compound	space group	method	remark	magnetic moment [μB per formula unit]
orthorhombic CsHgScF6	Pmmm, No. 47	r2SCAN+rVV10	-	0.00
BaZn2Sb2	Pnma	r²SCAN	-	0.00
rhombohedral Rb2LiAlF6	R-3m, No. 166	r²SCAN	-	0.00
pyrite ferrous disulfide	Pa-3, No. 205	BLYP	-	0.00
tetragonal PtPd3Co4	I4/mmm, No. 139	r²SCAN	another spin order may be lower	9.57
L10 CoPt	-	r2SCAN+SOC	-	2.41
rhombohedral CsKV2Cl8	R-3, No. 148	r2SCAN+U+rVV10	-	4.00
orthorhombic RbY2CuS4	Cmcm, No. 63	r²SCAN	-	0.00
double perovskite Sr2CrTaO6	-	r2SCAN+U	-	0.00
cubic Sr3Sn	Pm-3m, No. 221	r²SCAN	-	0.00
orthorhombic Fe15Cu5Al9	Cmmm, No. 65	r²SCAN	-	28.03
fresnoite-type K2V3O8	-	HSE	-	1.00
cubic CaTaFe4	F-43m, No. 216	GGA-PBEsol	another spin order may be lower	5.76
cubic Ra2U2O7	Fd-3m, No. 227	r2SCAN+U	-	0.00
tetragonal RbCaAgTe2	I-4m2, No. 119	HSEsol	-	0.00
FeCoSi	P-3m1	GGA-PBE	-	2.91
hexagonal MoB2S4	P63/mmc, No. 194	r2SCAN+rVV10	-	0.00
UVCl6	C2/m	r2SCAN+U+rVV10	-	0.00
monoclinic Hf6C5	C2/m, No. 12	r²SCAN	-	0.00
rhombohedral Ca2RhZn6	R-3m, No. 166	r²SCAN	-	0.00
orthorhombic Mn3NiP2	Pmc21, No. 26	r²SCAN	-	4.99
rock-salt germanium(II) selenide	Fm-3m, No. 225	GGA-PBEsol	-	0.00
Ag2Cr3NbS8	P2221	r²SCAN	-	0.00
orthorhombic LaGaN	Cmcm, No. 63	r2SCAN+rVV10	-	0.00
LiBa24Sb6I29	P1	HSEsol	-	0.00
La3S4	I-43d	r²SCAN	-	0.00
monoclinic CuMnO2F2	P21/c, No. 14	r²SCAN	another spin order may be lower	4.00
orthorhombic Co3PdMn2	Amm2, No. 38	GGA-PBEsol	doubtful	0.37
trigonal Li3ScP2	P-3m1, No. 164	r²SCAN	-	0.00
rutile HfO2	P42/mnm	r²SCAN	-	0.00
tetragonal KNaCaSn	P4/nmm, No. 129	r²SCAN	-	0.00
orthorhombic Be2Al3As3Te2	Imm2, No. 44	r²SCAN	-	0.00